r²SCAN run on Au7 Nb1 (Pmmm, no. 47) finished: unit cell volume (Z = 1) = 141.5 Å³, volume per atom = 17.69 Å³
GGA-PBEsol run on Mg2 Pb1 Se1 Te2 (Imm2, no. 44) finished: unit cell volume = 418.0 Å³, number of atoms in the cell = 12